Task: estimate the r2SCAN+rVV10 result for Cu2Se3 (Pmn21).
Answer: unit cell volume 1566 Å³ and number of atoms in the cell 80

Q: What does r2SCAN+SOC give for Sr2In (P-62m)?
A: The unit cell volume (Z = 3) is 362.0 Å³.

Task: estimate the r²SCAN result for Na3U2PuS6 (C2/m).
Answer: unit cell volume 572.9 Å³ and number of formula units Z 2

Q: What does r²SCAN give for Na2SiS3 (Cmc21)?
A: The unit cell volume is 572.9 Å³ and the number of formula units Z is 4.

Q: What does r²SCAN give for Mn7Co5Po2 (Amm2)?
A: The unit cell volume is 477.4 Å³ and the number of formula units Z is 2.

Task: estimate the r2SCAN+U result for CaNiF5 (Immm).
Answer: unit cell volume 193.1 Å³ and number of atoms in the cell 14

Task: estimate the Stillinger-Weber (force field) result for Cd6Zn4Se2TeS7 (Pm).
Answer: unit cell volume (20 atoms) 479.8 Å³

Q: What does EAM (force field) give for Ti3Pb (Pm-3m)?
A: The unit cell volume (Z = 1) is 87.19 Å³.

Task: estimate the r²SCAN result for Mo2Cr (Cmcm).
Answer: unit cell volume (Z = 4) 173.9 Å³

Task: estimate the r²SCAN result for TbPdGa2 (Cmcm).
Answer: unit cell volume (Z = 4) 293.6 Å³

Task: estimate the PBE+D4 result for monoclinic InGaO3 (C2/m).
Answer: unit cell volume 253.6 Å³, number of formula units Z 4 and volume per atom 12.68 Å³

Task: estimate the HSE06+D3 result for InAlCl6 (C2).
Answer: unit cell volume (16 atoms) 405.9 Å³

Task: estimate the r²SCAN result for YSi2 (Cmcm).
Answer: unit cell volume (Z = 4) 242.8 Å³

Q: What does r2SCAN+rVV10 give for TlFeO3 (P63/mmc)?
A: The unit cell volume is 123.9 Å³ and the number of formula units Z is 2.

Q: What does OFR2 give for CoNi2In3 (P4/mmm)?
A: The unit cell volume (6 atoms) is 88.95 Å³.

Task: estimate the r²SCAN result for Ta3CuAu2Zn6 (Cmmm).
Answer: unit cell volume 365.0 Å³ and number of atoms in the cell 24

Q: What does r²SCAN give for CaZnSn2 (P21)?
A: The unit cell volume is 212.5 Å³ and the number of atoms in the cell is 8.

Q: What does r²SCAN give for Ba2Sr2As2O (I4/mmm)?
A: The unit cell volume is 415.9 Å³ and the number of formula units Z is 2.

Task: estimate the r²SCAN result for HgZnP2O7 (C2).
Answer: unit cell volume 257.2 Å³, number of formula units Z 2 and volume per atom 11.69 Å³

Task: estimate the r²SCAN result for Ni21B6Sb2 (Fm-3m).
Answer: unit cell volume 1155 Å³ and number of formula units Z 4

Q: What does r²SCAN give for NbV2WMo5 (Cmc21)?
A: The unit cell volume is 552.2 Å³, the number of atoms in the cell is 36 and the volume per atom is 15.34 Å³.

Task: estimate the LDA result for Cr3MnTe4 (P2/m).
Answer: unit cell volume 162.8 Å³ and number of formula units Z 1

Task: estimate the MACE-MPA-0 (machine-learned potential) result for SnCO4 (P321).
Answer: unit cell volume 174.2 Å³, number of formula units Z 2 and volume per atom 14.52 Å³

Q: What does r2SCAN+U give for LaCo3O6 (C2/m)?
A: The unit cell volume (20 atoms) is 231.8 Å³ and the volume per atom is 11.59 Å³.